Computed values

ZnBe$_3$Se$_4$ in I-42m | HSE06 | calculated band gap: 3.53 eV
CuMg$_2$GaS$_4$ in I-42m, conduction-band electrons | r²SCAN+SOC | Seebeck coefficient at 900 K (doping 1e+18 per cm³): -471 μV/K | Seebeck coefficient at 900 K (doping 1e+19 per cm³): -278 μV/K | Seebeck coefficient at 900 K (doping 1e+20 per cm³): -129 μV/K